Formula & Symmetry & System & Functional & RPA relative energy of the rock-salt structure [meV/atom] \\
\hline
MgPo & P6_3mc & type: rock salt & the RPA on a second structure type (on r2SCAN's orbitals) & 37 \\